Computed values

crystal, space group, case, functional, result
Tl2TiCl4F2, "C2/m, No. 12", -, r²SCAN + spin-orbit coupling, valence-band spin splitting Δ_v 0.00 meV; VB spin-splitting coefficient α 0.00 eV Å; conduction-band spin splitting 0.00 meV; CB spin-splitting coefficient α 0.00 eV Å
SrAuPtSi2, "I-4m2, No. 119", -, DFT (PBEsol), bulk modulus B 108 GPa
SrAu2Al, "R-3m, No. 166", at the lattice parameters of SrPt2Al, hybrid DFT (HSE06), D(E) averaged from about 0.2 eV below to about 0.2 eV above E_F 0.406 states/eV per atom; mean carrier speed at the Fermi energy 8.429 10⁵ m/s
GaAl3N4, "P-43m, No. 215", n-type conduction, HSE06 + spin-orbit coupling, Seebeck coefficient α for a doping density of 1e+18/cm³ at room temperature -478 μV/K; Seebeck coefficient α for a doping density of 1e+19/cm³ at room temperature -282 μV/K; Seebeck coefficient α for a doping density of 1e+20/cm³ at room temperature -110 μV/K; Seebeck coefficient α for a doping density of 1e+21/cm³ at room temperature -28 μV/K